Calculated properties

Li<sub>2</sub>HfF<sub>6</sub> (P-31m, trigonal) was studied in r²SCAN, where its 11 component of the elastic stiffness tensor in Voigt notation equals 111 GPa, its 12 component of the elastic stiffness tensor in Voigt notation equals 33.0 GPa, its 13 component of the elastic stiffness tensor in Voigt notation equals 47.3 GPa, its 33 component of the elastic stiffness tensor in Voigt notation equals 130 GPa, its 44 component of the elastic stiffness tensor in Voigt notation equals 53.3 GPa and its 15 component of the elastic stiffness tensor in Voigt notation equals -9.7 GPa.
Within r²SCAN, Bi<sub>2</sub>MnRhO<sub>8</sub> (Cmmm, orthorhombic) is found to have a 11 component of the elastic stiffness tensor in Voigt notation of 381 GPa, a 12 component of the elastic stiffness tensor in Voigt notation of 19.1 GPa, a 13 component of the elastic stiffness tensor in Voigt notation of 167 GPa, a 22 component of the elastic stiffness tensor in Voigt notation of 340 GPa, a 23 component of the elastic stiffness tensor in Voigt notation of 94.2 GPa and a 33 component of the elastic stiffness tensor in Voigt notation of 357 GPa.
Sc<sub>6</sub>P<sub>2</sub>S (P2<sub>1</sub>/c, monoclinic) was studied in r²SCAN, where its 46 component of the elastic stiffness tensor in Voigt notation equals 0.5 GPa.
CuCN<sub>2</sub> (Cmcm, orthorhombic) was studied in r²SCAN, where its 11 component of the elastic stiffness tensor in Voigt notation equals 215 GPa, its 12 component of the elastic stiffness tensor in Voigt notation equals 23.2 GPa, its 13 component of the elastic stiffness tensor in Voigt notation equals 56.2 GPa, its 22 component of the elastic stiffness tensor in Voigt notation equals 42.2 GPa, its 23 component of the elastic stiffness tensor in Voigt notation equals 16.6 GPa and its 33 component of the elastic stiffness tensor in Voigt notation equals 210 GPa.
Within r2SCAN+U, monoclinic FePO<sub>4</sub> is found to have a 46 component of the elastic stiffness tensor in Voigt notation of -11.5 GPa.
Within r²SCAN, Cs<sub>2</sub>RbLaF<sub>6</sub> (P2<sub>1</sub>/c, monoclinic) is found to have a 11 component of the elastic stiffness tensor in Voigt notation of 39.1 GPa, a 12 component of the elastic stiffness tensor in Voigt notation of 26.6 GPa, a 13 component of the elastic stiffness tensor in Voigt notation of 21.2 GPa, a 22 component of the elastic stiffness tensor in Voigt notation of 41.1 GPa, a 23 component of the elastic stiffness tensor in Voigt notation of 17.9 GPa and a 33 component of the elastic stiffness tensor in Voigt notation of 43.9 GPa.
HoFe2B2 (I4/mmm) was studied in r²SCAN, where its 11 component of the elastic stiffness tensor in Voigt notation equals 285 GPa, its 12 component of the elastic stiffness tensor in Voigt notation equals 207 GPa, its 13 component of the elastic stiffness tensor in Voigt notation equals 89.2 GPa, its 33 component of the elastic stiffness tensor in Voigt notation equals 146 GPa, its 44 component of the elastic stiffness tensor in Voigt notation equals 135 GPa and its 66 component of the elastic stiffness tensor in Voigt notation equals 187 GPa.
Within r²SCAN, Ta<sub>3</sub>Nb<sub>4</sub>Au (Pmmm, orthorhombic) is found to have a 11 component of the elastic stiffness tensor in Voigt notation of 268 GPa, a 12 component of the elastic stiffness tensor in Voigt notation of 157 GPa, a 13 component of the elastic stiffness tensor in Voigt notation of 158 GPa, a 22 component of the elastic stiffness tensor in Voigt notation of 252 GPa, a 23 component of the elastic stiffness tensor in Voigt notation of 144 GPa and a 33 component of the elastic stiffness tensor in Voigt notation of 295 GPa.
Within r2SCAN+rVV10, Ba4Sn2Bi5 (P2/m) is found to have a 11 component of the elastic stiffness tensor in Voigt notation of 62.1 GPa, a 12 component of the elastic stiffness tensor in Voigt notation of 19.5 GPa, a 13 component of the elastic stiffness tensor in Voigt notation of 31.4 GPa, a 22 component of the elastic stiffness tensor in Voigt notation of 57.4 GPa, a 23 component of the elastic stiffness tensor in Voigt notation of 22.4 GPa and a 33 component of the elastic stiffness tensor in Voigt notation of 64.4 GPa.
Sr<sub>3</sub>Cr<sub>2</sub>HfO<sub>9</sub> (C2, monoclinic) was studied in r2SCAN+U and HSE06, where its 11 component of the elastic stiffness tensor in Voigt notation equals 332 GPa, its 12 component of the elastic stiffness tensor in Voigt notation equals 104 GPa, its 13 component of the elastic stiffness tensor in Voigt notation equals 109 GPa, its 22 component of the elastic stiffness tensor in Voigt notation equals 318 GPa, its 23 component of the elastic stiffness tensor in Voigt notation equals 105 GPa and its 33 component of the elastic stiffness tensor in Voigt notation equals 316 GPa.
Within r²SCAN, Ta<sub>3</sub>NbMo<sub>2</sub> (P4/mmm, tetragonal) is found to have a 11 component of the elastic stiffness tensor in Voigt notation of 334 GPa, a 12 component of the elastic stiffness tensor in Voigt notation of 166 GPa, a 13 component of the elastic stiffness tensor in Voigt notation of 162 GPa, a 33 component of the elastic stiffness tensor in Voigt notation of 308 GPa, a 44 component of the elastic stiffness tensor in Voigt notation of 45.9 GPa and a 66 component of the elastic stiffness tensor in Voigt notation of 42.5 GPa.
Al8Cu4Sm (No. 139) was studied in r²SCAN, where its 11 component of the elastic stiffness tensor in Voigt notation equals 209 GPa, its 12 component of the elastic stiffness tensor in Voigt notation equals 69.8 GPa, its 13 component of the elastic stiffness tensor in Voigt notation equals 62.3 GPa, its 33 component of the elastic stiffness tensor in Voigt notation equals 210 GPa, its 44 component of the elastic stiffness tensor in Voigt notation equals 70.1 GPa and its 66 component of the elastic stiffness tensor in Voigt notation equals 82.2 GPa.
Within r2SCAN+rVV10, AgIn<sub>3</sub>Sb<sub>2</sub>Te<sub>2</sub> (P-4m2, tetragonal) is found to have a 11 component of the elastic stiffness tensor in Voigt notation of 73.8 GPa, a 12 component of the elastic stiffness tensor in Voigt notation of 23.9 GPa, a 13 component of the elastic stiffness tensor in Voigt notation of 37.4 GPa, a 33 component of the elastic stiffness tensor in Voigt notation of 59.4 GPa, a 44 component of the elastic stiffness tensor in Voigt notation of 22.2 GPa and a 66 component of the elastic stiffness tensor in Voigt notation of 11.1 GPa.
GdAsTe (Pnma, orthorhombic) was studied in r2SCAN+rVV10, where its 44 component of the elastic stiffness tensor in Voigt notation equals 47.4 GPa, its 55 component of the elastic stiffness tensor in Voigt notation equals 40.8 GPa and its 66 component of the elastic stiffness tensor in Voigt notation equals 71.4 GPa.
Within r²SCAN, Cr<sub>2</sub>FeAl (Immm, orthorhombic) is found to have a 11 component of the elastic stiffness tensor in Voigt notation of 196 GPa, a 12 component of the elastic stiffness tensor in Voigt notation of 107 GPa, a 13 component of the elastic stiffness tensor in Voigt notation of 44.0 GPa, a 22 component of the elastic stiffness tensor in Voigt notation of 280 GPa, a 23 component of the elastic stiffness tensor in Voigt notation of 37.9 GPa and a 33 component of the elastic stiffness tensor in Voigt notation of 265 GPa.
MnIn<sub>2</sub>Cr<sub>2</sub>S<sub>6</sub> (C2/m, monoclinic) was studied in r²SCAN, where its 46 component of the elastic stiffness tensor in Voigt notation equals 11.2 GPa.